Compound, Symmetry, Theory, Total magnetic moment per formula unit [μB]
Al₃PtNi, "P3m1, No. 156", r2SCAN, 0.00